Compound, Symmetry, Theory, Reflectance (450 nm) [%], Reflectance (550 nm) [%], Reflectance (633 nm) [%], Reflectance (650 nm) [%]
Sc4IrZn3, P4/mmm, r²SCAN, 44, 46, 52, 53
Y-Ru-Ga compound YRuGa4, P21/m, r²SCAN, 56, 56, 57, 57
neodymium gold antimonide (NdAuSb), P63/mmc, r²SCAN, 47, 55, 51, 51
titanium nickel arsenide (TiNiAs2), Pnma, r²SCAN, 47, 48, 49, 49